First-principles data

| Formula | Symmetry | Method | Result |
|---|---|---|---|
| η-AuSn₄ | Ccce | PBEsol | cell volume V (Z = 4) 498.0 Å³ |
| alpha-NaFeO2-type SrHfN₂ | R-3m | HSE06 | cell volume V (hexagonal axes) 170.6 Å³; number of atoms in the cell 12 |
| CaTl₂Br₄ | C2/m | SevenNet-0 (machine-learned potential) | cell volume V 513.1 Å³; number of atoms in the cell 14; volume per atom 36.65 Å³ |
| Pt₂Cd | P-3m1 | PET-OMAD-S (machine-learned potential) | cell volume V 48.03 Å³; number of atoms in the cell 3 |
| BeZnSeTe | P3m1 | optB88-vdW | cell volume V (Z = 1) 92.70 Å³ |
| VO₂(B) | - | PBE | cell volume V 274.2 Å³; number of atoms in the cell 24 |
| Hf₂N | P4₂/mnm | PET-OMat-S (machine-learned potential) | cell volume V 93.16 Å³; number of formula units Z 2; volume per atom 15.53 Å³ |
| C11H12N4O | P-1 | r2SCAN+rVV10 | cell volume V (56 atoms) 498.4 Å³ |